Q: What does r²SCAN give for orthorhombic BaF$_4$Sn (space group Amm2)?
A: The n(Ba 5p) per atom summed over filled states is 5.9, the occupied Ba 5p band centre relative to the VBM is -11.22 eV, the n(Sn 5s) per atom summed over filled states is 1.8, the occupied Sn 5s band centre relative to the VBM is -3.34 eV, the n(Sn 5p) per atom summed over filled states is 0.8 and the occupied Sn 5p band centre relative to the VBM is -3.87 eV.